First-principles data

rev-vdW-DF2 gives La4Sb3As [Pm-3m] (remark: doubtful: it includes the strain energy of another functional's geometry) an energy of formation of -1.32 eV/atom.

LDA gives LiCuGeSe3 [#1] ((1,1) superlattice) (remark: doubtful: it includes the strain energy of another functional's geometry) an energy of formation of -0.43 eV/atom.

r2SCAN predicts that Ti4Fe2As3 [#38] has an energy of formation of -0.76 eV/atom.

HSE06 predicts that VNb [#25] (remark: doubtful: it relaxed to a cell whose proportions differ from the given one's by over 8%) has an energy of formation of 0.07 eV/atom.

r2SCAN predicts that SrZnSb3 [#12] has an energy of formation of -0.41 eV/atom.

r2SCAN+rVV10 predicts that NaSrPuCl6 [#163] has an energy of formation of -2.52 eV/atom.

WC predicts that SrPtP6 [#12] has an energy of formation of -0.48 eV/atom.

PBEsol gives Pd3PtAg2Ga2 [#107] an energy of formation of -0.45 eV/atom.

r2SCAN gives TiRh6Ge [#123] an energy of formation of -0.48 eV/atom.

r2SCAN+rVV10 predicts that AuSn2SiAs3 [#55] has an energy of formation of -0.09 eV/atom.

r2SCAN gives KCaHF2 [#62] an energy of formation of -2.64 eV/atom.

r2SCAN predicts that HfZr4O [#15] has an energy of formation of -1.00 eV/atom.

MS-PBEl gives stannite CCdTS [#121] an energy of formation of -0.33 eV/atom.

r2SCAN+U predicts that huntite-type neodymium ferroborate has an energy of formation of -2.49 eV/atom.

AM05 gives Ca5MgTe5S [#8] (remark: doubtful: it includes the strain energy of another functional's geometry) an energy of formation of -1.59 eV/atom.

OFR2 predicts that MnCo3 [#187] (remark: doubtful) has an energy of formation of 0.06 eV/atom.

r2SCAN predicts that SrNi3Sn2 [#194] has an energy of formation of -0.31 eV/atom.

r2SCAN+U+rVV10 predicts that Na2VCl5 [#12] has an energy of formation of -1.73 eV/atom.

r2SCAN+rVV10 gives Bi2ZnO4 [#12] an energy of formation of -1.38 eV/atom.

vdW-DF2 predicts that ScNbO4 [C2/c] (remark: doubtful: it includes the strain energy of another functional's geometry) has an energy of formation of -3.35 eV/atom.

PBEsol gives TiTa2VC3 [#160] an energy of formation of -0.65 eV/atom.

PBEsol gives AuZn2Al [#119] an energy of formation of -0.13 eV/atom.

r2SCAN gives Cs2KNa3H4F2 [C2] an energy of formation of -1.12 eV/atom.

r2SCAN predicts that ScZrCS [#186] has an energy of formation of -1.54 eV/atom.

r2SCAN+rVV10 predicts that PrTh3As4 [#65] has an energy of formation of -1.66 eV/atom.

r2SCAN gives Ti2Mo [#62] an energy of formation of -0.05 eV/atom.

r2SCAN+rVV10 predicts that Sc3Zn2Ga [#164] (remark: doubtful: it includes the strain energy of another functional's geometry) has an energy of formation of -0.53 eV/atom.

r2SCAN predicts that K4ZnP2 [#166] has an energy of formation of -0.53 eV/atom.

r2SCAN+U predicts that CoTiF6 [#148] has an energy of formation of -3.17 eV/atom.

r2SCAN gives monoclinic SrBiO3 an energy of formation of -2.00 eV/atom.

r2SCAN gives Ta2Pd5Pt5 [#12] an energy of formation of -0.54 eV/atom.

r2SCAN+rVV10 gives Ag2Bi2NpS6 [#12] an energy of formation of -0.72 eV/atom.